DFT results

r²SCAN run on monoclinic GaAlO3 (C2/m) finished: band edge's slope at 300 K (valence edge at a fixed lattice) = 0.32 meV/K, band edge's zero point shift (valence edge at a fixed lattice) = 378 meV, band edge's shift at 300 K (valence edge at a fixed lattice) = 420 meV